Simulation summary

Within r2SCAN+rVV10, Sn2Se3 (Cc) is found to have a conventional cell volume (Z = 4) of 627.4 Å³. Cu3Au-type TiIr3 was studied in r2SCAN meta-GGA, where its unit-cell volume equals 57.32 Å³, its number of formula units Z equals 1 and its volume per atom equals 14.33 Å³. Ba2Fe2N3 (Cmce, no. 64) was studied in r2SCAN meta-GGA, where its unit cell volume (Z = 4) equals 511.0 Å³. Pd3InSn2 (P-6m2, no. 187) was studied in SOGGA11, where its cell volume V (Z = 1) equals 125.9 Å³ and its volume per atom equals 20.99 Å³.